Calculated properties

Crystal  Symmetry  Functional  Result
FeCd$_{6}$O$_{8}$  I4/mmm  r²SCAN+U  site moments (Fe) 3.42 μB
Pt$_{5}$Rh  Cmmm  r2SCAN meta-GGA  site moments (Rh) 1.11 μB
AmClF$_{2}$  Cmcm  r2SCAN meta-GGA  site moments (Am) 5.50 μB
NpAcYO$_{6}$  P-31c  r2SCAN meta-GGA  site moments (Np) 1.02 μB; site moments (O) -0.04 μB